When RbICl in P-1 is calculated with r²SCAN, the volume of the unit cell (Z = 2) is 248.5 Å³.
We ran r²SCAN+rVV10 on CoAuO2 in P63/mmc and found that its volume of the unit cell (Z = 2) is 86.65 Å³.
When V3AlO6F2 in Pmma is calculated with r²SCAN+U, the volume of the unit cell (24 atoms) is 240.7 Å³.
We ran PET-MAD-S 1.6 (machine-learned potential) on sulvanite-type TaCu3Te4 and found that its volume of the unit cell (Z = 1) is 211.9 Å³.